crystal, symmetry, method, remark, result
rhombohedral Sb, R-3m, HSE12, -, unit-cell volume (hexagonal axes) 187.3 Å³; number of atoms in the cell 6
Cd₂Zn₅S₇ (cadmium zinc sulfide), R3m, GGA-PBEsol, -, "cell volume (hexagonal axes, Z = 3) 868.9 Å³; volume per atom 20.69 Å³"
Na₂LaReN₄ (sodium lanthanum rhenium nitride), I-4, PET-OMat-S (machine-learned potential), -, cell volume V 286.7 Å³; number of formula units Z 2
2H-ZnS, -, GGA-PBEsol, -, volume of the conventional unit cell 76.90 Å³; number of atoms in the cell 4
intermetallic Hf₂Pd, I4/mmm, GGA-PBEsol, -, unit cell volume 112.9 Å³; number of formula units Z 2; volume per atom 18.82 Å³
bcc Ar, Im-3m, LDA, -, conventional cell volume 60.87 Å³; number of atoms in the cell 2; volume per atom 30.44 Å³
C40 VSi2, P6422, PET-OMat-S (machine-learned potential), -, conventional cell volume (9 atoms) 115.3 Å³
Be₄As₂Te, P4₂/nmc, r2SCAN+rVV10, -, conventional cell volume (14 atoms) 235.8 Å³
Ga₅As₂PS₃, Pmm2, r²SCAN, -, volume of the unit cell (11 atoms) 245.7 Å³
PtN₂O₂, R-3m, rVV10, doubtful: it relaxed to a cell whose proportions differ from the given one's by over 8%, volume of the conventional unit cell (hexagonal axes) 206.4 Å³; number of atoms in the cell 15
Sn4S3Te, Cmmm, r²SCAN, -, conventional cell volume 423.2 Å³; number of atoms in the cell 16
Pd₆Cu₃AgSb₂ (palladium copper silver antimonide), Cm, PET-OMAD-S (machine-learned potential), -, unit cell volume 358.4 Å³; number of atoms in the cell 24
KBeP, P63/mmc, revTPSS, -, unit cell volume (Z = 2) 125.4 Å³; volume per atom 20.90 Å³
ZrRuSi₂ (zirconium ruthenium silicide), P4/mmm, GGA-PBE, -, unit cell volume (Z = 1) 61.14 Å³
intermetallic URh₆Pb, P4/mmm, r²SCAN, -, volume of the conventional unit cell (8 atoms) 127.2 Å³
intermetallic ZnPt₂Ga, I4/mmm, GGA-PBEsol, -, unit-cell volume 113.8 Å³; number of formula units Z 2